Simulation summary

According to DFT-r2SCAN, Sr2GaSn3 (Pmm2) has a mean atomic volume of 31.4 Å^3/atom.

At the DFT-PBEsol level, TiTa2CN2 (P-3m1) shows a frequency of the lowest Γ-point optical mode (negative values denote imaginary frequencies) of 117.7 cm-1, a ρ_ph(300 K) in the ab plane of 24.15 micro-ohm cm, a phonon resistivity ρ_ph parallel to c at T = 300 K of 23.52 micro-ohm cm, an EPC constant λ of 1.183 and a mean free path l_e of conduction electrons at 300 K of 2.649 nm.